First-principles data

DFT (r2SCAN) predicts that neutral v_S in trigonal ordered ZnSe0.5S0.5 in #156 (S-rich) has a formation energy before relaxation of 4.61 eV and a change in total magnetization of 0.0 μ_B.